1. K3Cm(PO4)2 (P2_1/m, #11): r²SCAN potassium 3p occupation number per atom 6.0, band center ε_3p − E_VBM of occupied K states -11.72 eV, occupation number n_6d per Cm atom 1.2, occupied Cm 6d band center relative to the VBM -3.65 eV, occupation number n_5f per Cm atom 7.1, occupied Cm 5f band center relative to the VBM -0.63 eV
2. YScB4 (Immm, #71): r²SCAN hyperbolic bandwidth 0.00 eV, average imaginary part of the interband relative permittivity (800–2500 nm) 2.2